Calculated properties

When FeRbF3 (Cmmm) is calculated with r²SCAN+U, the magnetic moment per formula unit is 0.00 μB.
When CuMnF6 (R-3) is calculated with r²SCAN+U, the magnetic moment per formula unit is 0.00 μB.
When Mo2NaO4 (C2/m) is calculated with r²SCAN, the magnetic moment is 0.00 μB per formula unit.
We ran revPBE on Ni4CdCaO8 (F-43m) (remark: another spin order may be lower) and found that its total magnetic moment is 3.97 μB per formula unit.
When NbSeCl3 (P2/c) is calculated with r²SCAN+rVV10, the net magnetic moment is 0.00 μB per formula unit.
When CoBaAsO6 (P312) is calculated with GGA-PBEsol (remark: another spin order may be lower), the net moment per formula unit is 2.00 μB.
When Co2PrB2 (I4/mmm) is calculated with PBEsol+SOC (remark: other calculations of this phase find no net moment), the total spin moment is 1.77 μB per formula unit.
We ran DFT-LDA on hexagonal FeGe (P6/mmm) (remark: other calculations of this phase find no net moment) and found that its net moment m per formula unit is 1.16 μ_B.
We ran r²SCAN+rVV10 on SnRbAs (P63mc) and found that its net moment m per formula unit is 0.00 μ_B.
When Bi3Pu4Sb (Pm-3m) is calculated with HSE (remark: another spin order may be lower), the magnetic moment is 20.28 μB/formula unit.
When MoTiHf2C4 (P2/m) is calculated with r²SCAN, the magnetic moment is 0.00 μB per formula unit.
When La2HfCo9 (R-3m) is calculated with r²SCAN, the total magnetization is 11.53 μB per formula unit.
We ran r²SCAN+rVV10 on ZnGaSnAs3 (Cm) and found that its magnetic moment per formula unit is 0.00 μB.
We ran r²SCAN on Sc3BC3 (P4/mmm) and found that its net moment is 0.00 μB/formula unit.
When VSb3S8 (R-3m) is calculated with r²SCAN+D3(BJ) (remark: another spin order may be lower), the magnetic moment per formula unit is 1.96 μB.
When TiZnN2 (R-3m) is calculated with r²SCAN, the magnetic moment per formula unit is 0.00 μB.
When NiFe2Si (F-43m) is calculated with GGA-PBE, the magnetic moment is 4.51 μB/formula unit.
We ran r²SCAN+rVV10 on CrScC2 (P63/mmc) and found that its total magnetic moment is 0.00 μB/formula unit.
We ran r²SCAN+U+rVV10 on CrCl2 (Immm) and found that its magnetic moment per formula unit is 0.00 μB.
When Co9AgCu2 (P-1) is calculated with HSE (remark: another spin order may be lower), the total spin moment is 18.00 μB per formula unit.
When Ag3RbTe2 (C2/m) is calculated with r²SCANh, the magnetic moment per formula unit is 0.00 μB.
When MnLi2F4 (Cmmm) is calculated with PBE+U (remark: other calculations of this phase find no net moment), the total spin moment per formula unit is 5.00 μB.
We ran r²SCAN on Mn4Ca3SrO12 (Pmc21) and found that its total spin moment per formula unit is 0.00 μB.
When SrIBr (Pbcm) is calculated with r²SCAN+rVV10, the magnetic moment is 0.00 μB per formula unit.